| Compound | Symmetry | Theory | Remark | Result |
|---|---|---|---|---|
| InAlBSb3 | Cc | GGA-PBEsol | - | unit cell volume 636.4 Å³; number of atoms in the cell 24 |
| rhombohedral Sr2AgP | R-3m | LAK | - | conventional cell volume (hexagonal axes, 12 atoms) 414.3 Å³ |
| tetragonal BaPb3O4 | I4mm | r²SCAN | doubtful: it relaxed to a cell whose proportions differ from the given one's by over 8% | unit cell volume 342.2 Å³; number of formula units Z 2 |
| Al2SiSe | I-42d | r²SCAN | - | cell volume 374.9 Å³; number of formula units Z 4 |
| NaNi2Ga | P63/mmc | HISS | - | volume of the unit cell 143.4 Å³; number of formula units Z 2 |
| tetragonal TlSr4Al2O9 | I4/mmm | r²SCAN | - | unit cell volume (Z = 2) 421.4 Å³ |
| LuSb3O6 | R-3 | r2SCANh | - | volume of the unit cell (hexagonal axes, 60 atoms) 959.4 Å³ |
| orthorhombic BaNiO2 | Pnma | r²SCAN | - | unit cell volume (Z = 4) 249.6 Å³; volume per atom 15.60 Å³ |
| orthorhombic CsNb2S4 | Pmm2 | r²SCAN | - | cell volume V 348.6 Å³; number of atoms in the cell 14 |
| orthorhombic AgCuNi2F8 | Cmmm | r2SCAN+U | - | unit cell volume 289.0 Å³; number of formula units Z 2 |
| Cd5HgS3Te2Se | Pm | PET-OMAD-S+D3(BJ) (machine-learned potential) | - | unit cell volume (12 atoms) 327.6 Å³ |
| TiIrPtAu | Pmmm | optB88-vdW | - | unit cell volume 62.65 Å³; number of formula units Z 1 |
| tetragonal CuNi2AgAl4 | P4/mmm | PET-OMat-S (machine-learned potential) | - | unit cell volume 106.5 Å³; number of formula units Z 1 |
| tetragonal Mg5Zn5Te6Se4 | P-4m2 | HSE | - | unit-cell volume (20 atoms) 567.6 Å³ |
| orthorhombic LiBiSeBr2 | Cmcm | r2SCAN+D4 | - | unit cell volume 513.6 Å³; number of atoms in the cell 20; volume per atom 25.68 Å³ |
| tetragonal Ta6Mn4CoPd | I4/mmm | GGA-PBEsol | - | unit-cell volume 343.8 Å³; number of formula units Z 2 |
| trigonal Hg2Zn2S3Se | P3m1 | Stillinger-Weber (force field) | - | volume of the unit cell 183.2 Å³; number of formula units Z 1; volume per atom 22.90 Å³ |
| hexagonal Ti6GaBSb | P-6 | GGA-PBE | - | unit cell volume 144.6 Å³; number of atoms in the cell 9 |
| tetragonal Ca3Pt4Zn | I4/mmm | optPBE-vdW | - | unit cell volume (16 atoms) 312.3 Å³ |
| tetragonal La2Y2CSb2 | I4/mmm | r2SCAN+rVV10 | - | unit cell volume 384.0 Å³; number of formula units Z 2 |
| Ag2NiPbO4 | P2/m | HISS | not the ground state | volume of the unit cell (8 atoms) 111.0 Å³ |
| rhombohedral AlB3N3P | R3m | PET-OMat-S (machine-learned potential) | - | volume of the unit cell (hexagonal axes) 205.7 Å³; number of atoms in the cell 24 |
| monoclinic Cs2Ac2HfSe6 | C2/m | r2SCAN+rVV10 | - | volume of the conventional unit cell 823.0 Å³; number of formula units Z 2 |
| Ag2CuAsTe4 | I-4 | r2SCAN+rVV10 | - | cell volume 467.2 Å³; number of atoms in the cell 16; volume per atom 29.20 Å³ |
| triclinic Na2YAgI2Br4 | P1 | r²SCAN | - | unit cell volume 334.7 Å³; number of formula units Z 1 |
| cubic Co2AgAl | Fm-3m | GGA-PBE | - | conventional cell volume 210.6 Å³; number of atoms in the cell 16 |
| hexagonal BaGaBO3F2 | P63/m | r2SCAN+D4 | - | unit cell volume 196.5 Å³; number of atoms in the cell 16 |
| trigonal HfZrCN | P3m1 | GGA-PBE | - | unit cell volume 49.65 Å³; number of atoms in the cell 4; volume per atom 12.41 Å³ |
| Cs2WO4 | I-42m | HSE | - | volume of the conventional unit cell (Z = 2) 468.2 Å³ |
| BaNb4O6 | P4/mmm | GGA-PBEsol | - | unit cell volume (11 atoms) 141.4 Å³ |
| Na2GeWN4 | Pc | r²SCAN | - | cell volume (Z = 2) 228.3 Å³ |
| TiPtSe3Te | P3m1 | vdW-DF2 | - | volume of the unit cell (Z = 1) 158.6 Å³ |